First-principles data

[r²SCAN+rVV10] Ni(111) bonded to MgO(001) (remark: this method failed a lab check: a work of adhesion's change between two substrates): separation work = 1.08 J/m^2, work of adhesion (capped at twice the metal surface energy) = 1.08 J/m^2, contact angle = 124 ° [experiment: Ni on MgO: work of adhesion 0.788 J/m² (liquid metal, sessile drop)]
[r²SCAN] Sr2MgPt7P3 (I-4m2): ε2^inter(0.5 eV) = 41, ε2^inter(0.75 eV) = 42, ε2^inter(1 eV) = 48, ε2^inter(1.25 eV) = 41, ε2^inter(1.5 eV) = 35, ε2^inter(2 eV) = 17